DFT results

* Sc2MnZn in P4/mmm: r2SCAN meta-GGA cell volume V 75.88 Å³, number of atoms in the cell 4, volume per atom 18.97 Å³
* triclinic Ca$_{23}$PbW$_{7}$PoO$_{48}$ in P1: r2SCANh unit cell volume 1038 Å³, number of formula units Z 1
* wurtzite GaAs: CHGNet 0.3.0 (machine-learned potential) unit cell volume (4 atoms) 96.08 Å³
* MgIr2Ga2 in P4/mbm: r2SCAN meta-GGA conventional cell volume (Z = 2) 150.8 Å³
* hexagonal CaIn$_{2}$As$_{2}$ in P6$_{3}$/mmc: r2SCAN meta-GGA conventional cell volume 269.0 Å³, number of formula units Z 2
* tetragonal Cs$_{3}$Ag$_{2}$I$_{2}$Br$_{3}$ in I4/mmm: r2SCAN+rVV10 cell volume V (20 atoms) 849.8 Å³, volume per atom 42.49 Å³
* rhombohedral Sc$_{2}$GeSe in R-3m: DFT (PBEsol) volume of the conventional unit cell (hexagonal axes, Z = 3) 241.2 Å³
* orthorhombic TbMnO$_{3}$ in Pnma: PBE+U unit cell volume 237.0 Å³, number of atoms in the cell 20
* tetragonal K$_{2}$NaTiOF$_{5}$ in I4mm: SevenNet-l3i5 (machine-learned potential) unit cell volume 305.1 Å³, number of atoms in the cell 20, volume per atom 15.26 Å³
* Nb5Ga3 in I4/mcm: PET-OMat (a learned potential that was trained on PBE), at its own relaxed structure and not DFT's unit cell volume 549.1 Å³, number of formula units Z 4
* monoclinic Co$_{2}$NiNb$_{2}$O$_{8}$ in C2/c: PBE+U unit cell volume (Z = 4) 593.3 Å³
* BaCu2O4 in Cmmm: HSE06+D3 conventional cell volume (Z = 2) 211.0 Å³